First-principles data

Q: What does r2SCAN+rVV10 give for As₂In₂Sr in P6₃/mmc?
A: The quadrupole coupling size (In) is 195 MHz, the highest NQR line (In) is 32.6 MHz, the field gradient Vzz (As) is -6.70 ×10²¹ V/m², the field gradient's asymmetry (As) is 0.00, the quadrupole coupling size (As) is 50.4 MHz and the highest NQR line (As) is 25.2 MHz.

Task: estimate the r2SCAN meta-GGA result for ordered Ba₀.₅Ca₀.₅Pt in P6̄m2.
Answer: quadrupole coupling size (Ca) 2.66 MHz and highest NQR line (Ca) 0.571 MHz

Q: What does r2SCAN meta-GGA give for Ni5GaB2 in Immm?
A: The quadrupole coupling size (B) is 0.307 MHz and the highest NQR line (B) is 0.155 MHz.

Task: estimate the r2SCAN+rVV10 result for AsKMn in P4/nmm.
Answer: quadrupole coupling size (Mn) 17.5 MHz, highest NQR line (Mn) 5.25 MHz, field gradient Vzz (As) 0.016 ×10²¹ V/m², field gradient's asymmetry (As) 0.00, quadrupole coupling size (As) 0.119 MHz and highest NQR line (As) 0.059 MHz

Task: estimate the r2SCAN meta-GGA result for Ag₂GaLaSn in P4/nmm.
Answer: quadrupole coupling size (Ga) 20.6 MHz, highest NQR line (Ga) 10.3 MHz, field gradient Vzz (Sn) 5.51 ×10²¹ V/m² and field gradient's asymmetry (Sn) 0.00

Q: What does r2SCAN meta-GGA give for TiV2Mn3 in P4/mmm?
A: The quadrupole coupling size (V) is 0.312 MHz and the highest NQR line (V) is 0.067 MHz.

Q: What does r2SCAN+rVV10 give for C₁₆H₁₂CoN₆S₂ in C2/c?
A: The quadrupole coupling size (S) is 35.5 MHz and the highest NQR line (S) is 17.8 MHz.

Q: What does r2SCAN meta-GGA give for HfNbSi2P2 in P4mm?
A: The quadrupole coupling size (Nb) is 30.9 MHz, the highest NQR line (Nb) is 5.15 MHz, the field gradient Vzz (Si) is -4.28 ×10²¹ V/m² and the field gradient's asymmetry (Si) is 0.01.

Task: estimate the r2SCAN+U result for Mg6MnVO8 in P4/mmm.
Answer: quadrupole coupling size (V) 0.616 MHz and highest NQR line (V) 0.119 MHz

Q: What does r2SCAN+U+rVV10 give for NaCu2ZrCl8 in P-1?
A: The quadrupole coupling size (Cu) is 46.1 MHz, the highest NQR line (Cu) is 24.0 MHz, the field gradient Vzz (Zr) is -7.07 ×10²¹ V/m², the field gradient's asymmetry (Zr) is 0.54, the quadrupole coupling size (Zr) is 30.1 MHz and the highest NQR line (Zr) is 8.59 MHz.

Task: estimate the r2SCAN+rVV10 result for CsI₆NaSn₂ in R3.
Answer: quadrupole coupling size (Na) 0.219 MHz and highest NQR line (Na) 0.109 MHz

Task: estimate the r2SCAN meta-GGA result for AgCdF₆In in P4₂nm.
Answer: quadrupole coupling size (In) 65.2 MHz and highest NQR line (In) 10.7 MHz

Q: What does r2SCAN meta-GGA give for Rb4AuO4 in I4/m?
A: The quadrupole coupling size (O) is 7.84 MHz and the highest NQR line (O) is 2.30 MHz.

Task: estimate the r2SCAN meta-GGA result for SrSbTeO6 in P-31c.
Answer: quadrupole coupling size (Sb) 52.2 MHz, highest NQR line (Sb) 15.7 MHz, field gradient Vzz (Te) 3.30 ×10²¹ V/m², field gradient's asymmetry (Te) 0.03, field gradient Vzz (O) 9.46 ×10²¹ V/m² and field gradient's asymmetry (O) 0.84

Q: What does r2SCAN+U give for CuHgMn2O6 in C2/m?
A: The quadrupole coupling size (Mn) is 25.1 MHz and the highest NQR line (Mn) is 7.06 MHz.

Task: estimate the r2SCAN meta-GGA result for GaAlO3 in R32.
Answer: quadrupole coupling size (Al) 1.89 MHz and highest NQR line (Al) 0.568 MHz